Compound, Space group, Method, Result
BiAl2Se4, P4/nnc, HSE06+D3, unit-cell volume 706.2 Å³; number of atoms in the cell 28
InGaAl2Sb4, "Pmm2, no. 25", MS1, unit cell volume 246.7 Å³; number of formula units Z 1; volume per atom 30.83 Å³